Computed values

compound; symmetry; theory; real part of the dielectric function at 633 nm; imaginary relative permittivity (2nk) at 633 nm
tetragonal FeCoAl2; P4/mmm, No. 123; r2SCAN meta-GGA; 0.92; 21
TaPt6Cu5; Cmmm; r2SCAN meta-GGA; -0.56; 26
tetragonal HfTa2Ga4; I4/mmm, No. 139; r2SCAN meta-GGA; 3.0; 21
CaNiGe; P4/nmm; r2SCAN meta-GGA; 0.48; 13
Sr2IrO3; Immm; r2SCAN meta-GGA; 3.0; 2.4
Ca3AuIn2; P4/mmm; r2SCAN meta-GGA; -8.6; 7.4
cubic ScPdCuSn; F-43m, No. 216; r2SCAN meta-GGA; -10; 25
orthorhombic LaAg; Cmcm, No. 63; r2SCAN meta-GGA; -8.3; 11
hexagonal ordered ZnIn0.5Ga4.5; P6/mmm, No. 191; r2SCAN meta-GGA; -41; 28
hexagonal Zr6CoPd2; P-62m, No. 189; r2SCAN meta-GGA; -5.9; 24
orthorhombic Sr2AlSi3; Imm2, No. 44; r2SCAN meta-GGA; 0.90; 10
monoclinic Ca2Cu3Ga2; C2/m, No. 12; r2SCAN meta-GGA; -7.4; 12